Computed values

| formula | symmetry | method | remark | result |
|---|---|---|---|---|
| germanium oxide | Imma | HSE06 | - | net magnetic moment 0.00 μB per formula unit |
| MnCoCd2 | P4/mmm | rMS-RPBEl | another spin order may be lower | magnetic moment per formula unit 5.65 μB |
| W3NiB3H | Cmcm | r²SCAN | - | net magnetic moment 0.00 μB per formula unit |
| CaMn4O5 | P-1 | r²SCAN+U | - | total spin moment 0.00 μB/formula unit |
| NaFeSe2O8 | C2/m | PBE+U | other calculations of this phase find no net moment | total magnetic moment 5.00 μB/formula unit |
| MnVB6 | Cm | mTASK | another spin order may be lower | net magnetic moment 1.53 μB/formula unit |
| GeTa2O6 | C2/c | r²SCAN+rVV10 | - | total spin moment 0.00 μB/formula unit |
| Na4CeAc3S8 | R-3m | r²SCAN+rVV10 | - | net magnetic moment 1.00 μB per formula unit |
| HgFeAl4S8 | F-43m | PBE | another spin order may be lower | net magnetic moment 4.00 μB/formula unit |
| LiMgAlMo3O12 | Pna2_1 | HSE06 | - | net magnetic moment 0.00 μB/formula unit |
| ScHSe2 | Cmc2_1 | r²SCAN+D4 | - | magnetic moment 0.00 μB per formula unit |
| Pa2UBi | P4/mmm | r²SCAN | - | total magnetic moment per formula unit 0.00 μB |
| molybdenum(III) iodide | P-62m | r²SCAN+rVV10 | - | net magnetic moment 0.00 μB per formula unit |
| Sr2PtTiO6 | I4/m | HSE06 | - | net moment per formula unit 0.00 μB |
| ZrRhGa | P-62m | PBE | - | net moment 0.00 μB/formula unit |
| SrCeI4 | C2/c | r²SCAN | - | total spin moment per formula unit 0.00 μB |
| Ni3Sn-type Ni3In | - | PBEsol | the magnetic order is undecided | net magnetic moment 0.51 μB per formula unit |
| Sr3MnN3 | P6_3/m | r²SCAN | another spin order may be lower | net magnetic moment 2.00 μB/formula unit |
| Y5AuTe4 | I4/m | r²SCAN+rVV10 | - | total magnetic moment per formula unit 0.00 μB |
| Cs2Tl7F9 | P3 | r²SCAN | - | total magnetic moment 0.00 μB per formula unit |
| Fe2Ni9Si | P4/mmm | r²SCAN | another spin order may be lower | magnetic moment 11.37 μB per formula unit |
| LaBi2RuO8 | Cmmm | r²SCAN | - | total spin moment per formula unit 0.00 μB |
| hexagonal trinickel nitride | - | r²SCAN | - | total spin moment 0.00 μB per formula unit |
| Mg2Pd2PtBi | P4/nmm | r²SCAN | - | total spin moment 0.00 μB per formula unit |
| K2NiCl5 | I4mm | PBEsol | - | net moment 1.00 μB/formula unit |
| LiCrCoIO6 | R3 | r²SCAN | another spin order may be lower | total magnetic moment 5.0 μB/formula unit |
| Cu2MnGeS4 | I-42m | optB86b-vdW | other calculations of this phase find no net moment | magnetic moment 5.00 μB/formula unit |
| Cs2SiCl4 | Pnma | r²SCAN+rVV10 | - | magnetic moment 0.00 μB per formula unit |
| Bi4As2Te3 | P-3m1 | r²SCAN+rVV10 | - | total spin moment 0.00 μB/formula unit |
| MnAu2Sn6 | Immm | optB86b-vdW | - | magnetic moment per formula unit 2.57 μB |
| Zn6VO4(PO4)3 | P1 | r²SCAN | - | total spin moment per formula unit 0.00 μB |
| Sc3InS6 | R3 | r²SCAN+rVV10 | - | magnetic moment 0.00 μB per formula unit |